Within HSE06+D3, NaGeN [P63mc] is found to have a total magnetic moment per atom of 0.00 μ_B/atom.
KCaSbI$_6$ [#149] was studied in r2SCAN shifted to the HSE06 gap + spin-orbit coupling, where its lowest photon energy with direct absorption coefficient α$_{dir}$ ≥ 1 μm⁻¹ equals 2.79 eV, its computed offset of the absorption onset above the band gap equals 0.03 eV, its lowest photon energy with direct absorption coefficient α$_{dir}$ ≥ 10 μm⁻¹ equals 2.93 eV, its α$_{dir}$(589 nm) equals 0.00 per μm and its ideal solar cell efficiency for a 0.5 μm thick absorber with direct absorption only equals 7.1 %.
Mn2FeInC [P4/mmm, no. 123] was studied in DFT (r2SCAN), where its mean Bader atomic volume of manganese equals 11.4 Å³, its mean Bader atomic volume of iron equals 12.1 Å³, its mean Bader atomic volume of indium equals 19.8 Å³ and its mean Bader atomic volume of carbon equals 10.7 Å³.
Within r2SCAN shifted to the HSE06 gap + spin-orbit coupling, Bi$_3$GaO$_6$ [#14] is found to have a static refractive index n(0) of 2.61, an electronic part of the relative permittivity (ε$_{el}$) of 6.79, an index of refraction at 589 nm of 2.81, a long-wavelength birefringence of 0.025, a Δn(589 nm) of 0.026 and an Abbe no. of 8.5.